Calculated properties

SrAg₄Zn in No. 187 by DFT (LDA) -> volume of the unit cell 117.7 Å³, number of atoms in the cell 6, volume per atom 19.61 Å³
In₂AlAs₂Sb in No. 44 by DFT-PBEsol -> volume of the unit cell (Z = 2) 341.3 Å³
La3ZrO in Pm-3m by DFT-PBEsol -> volume of the unit cell 125.1 Å³, number of formula units Z 1
TaS2 in P21/c by SevenNet-l3i5 (machine-learned potential) -> volume of the unit cell 237.9 Å³, number of formula units Z 4, volume per atom 19.82 Å³